First-principles data

## C7H6Cl2N4 (P21/c)
r²SCAN+rVV10 with HSE06 band edges results
depth of the n-type pinning level below E_C: 0.53 eV